[HSE06] Ruddlesden–Popper Nd₂Ti₂O₅S₂, p-type conduction: S (600 K, doping 1e+18 cm⁻³) = 629 μV/K, S (600 K, doping 1e+19 cm⁻³) = 431 μV/K, S (600 K, doping 1e+20 cm⁻³) = 235 μV/K, S (600 K, doping 1e+21 cm⁻³) = 94 μV/K